MgCd4Se5 (space group R3m) / DFT-r2SCAN / a: 4.312 angstrom / unit cell dimension c: 52.77 angstrom / ρ: 5.093 g/cm3 / average nearest-neighbor distance: 2.630 angstrom
cubic TiCrFeGa intermetallic (space group F-43m, #216) / DFT-r2SCAN / Curie point T_c: 1550 K / mean-field transition temperature T_MF: 1900 K / Weiss constant θ: 1900 K / magnon band width: 423 meV / stiffness constant D in the magnon dispersion E = Dq²: 1100 meV Å² / exchange stiffness parameter: 25 pJ/m